Computed values

EuRh2 (Fd-3m) by DFT (PBEsol) -> current-weighted average electron MFP ⟨ℓ⟩ at room temperature 6.4 nm, spin polarisation of the current towards the majority spin -53 %